Computed values

Within HSE06, the (110) surface plane of CuSbOSe (space group Aem2, orthorhombic) (Sb termination above Se, from the bulk band edges) is found to have a surface electron affinity of 3.84 eV. Within r2SCAN, the (111) surface plane of BaSr₅O₆ (space group C2/m, monoclinic) (Sr₂O₂ termination above BaSrO₂, from the bulk band edges) is found to have a surface electron affinity of 0.27 eV. Within r2SCAN+rVV10, the (101) surface of CdZnTe2 (space group I-42d) (ending in half a plane of Te over Zn, from the bulk band edges) is found to have a surface electron affinity of 4.42 eV. The (110) surface plane of clathrate-I Si (Si termination above Si and 2 Si, from the bulk band edges) was studied in HSE06, where its surface electron affinity equals 4.02 eV. As measured, Si (diamond, Fd-3m) has a surface electron affinity of 4.05 eV (300 K). The (10-1) surface plane of CsAuCl₄ (space group C2/c, monoclinic) (Cl termination above Cl and CsAu, from the bulk band edges) was studied in r2SCAN+rVV10, where its surface electron affinity equals 5.36 eV. The (001) surface plane of NaLa₂IrO₆ (space group P2₁/c, monoclinic) (0.5 O (out of 2 O) termination above LaO, LaO, 2 O, NaIr, 2 O, LaO, LaO, 2 O and NaIr, from the bulk band edges) was studied in r2SCAN, where its surface electron affinity equals 3.94 eV. Within TM, a sheet of BiTe2 (space group C2/m) (3 layers) is found to have a surface electron affinity of 3.91 eV. The (110) surface plane of Cs₂PdSb₂ (space group Cmcm, orthorhombic) (Cs termination above Sb and Cs, from the bulk band edges) was studied in HSE06, where its surface electron affinity equals 1.54 eV. The (001) surface plane of LaV₃O₉ (space group P2₁/m, monoclinic) (2 O termination above VO, from the bulk band edges) was studied in r2SCAN, where its surface electron affinity equals 4.95 eV. The (110) surface plane of Li₅TaO₅ (space group C2/m, monoclinic) (a half layer of O termination above Li, from the bulk band edges) was studied in HSE06, where its surface electron affinity equals 1.34 eV. The (101) surface plane of SrCrF₄ (space group I4/mcm, tetragonal) (F termination above Cr, from the bulk band edges) was studied in r2SCAN+U, where its surface electron affinity equals 2.12 eV. A Ti_V center in a sheet of V₂CdBr₆ (1-in-10 replacement) was studied in PBEsol, where its electron affinity equals 3.80 eV. Within HSE06, the (100) surface of GaAl3As4 (space group P-43m) (ending in Ga (out of GaAl) over 2 As, from the bulk band edges) is found to have a surface electron affinity of 3.50 eV. A free-standing 2D crystal of PbZnSeTe was studied in rVV10 (remark: doubtful), where its electron affinity equals 4.53 eV. The (001) surface plane of BaSrTi₂O₆ (space group P4/mmm, tetragonal) (BaO termination above TiO₂, from the bulk band edges) was studied in r2SCAN, where its surface electron affinity equals 0.77 eV. Within r2SCAN, the (101) surface of CaCuF4 (space group I4/mcm) (ending in F over Ca, from the bulk band edges) is found to have a surface electron affinity of 3.90 eV.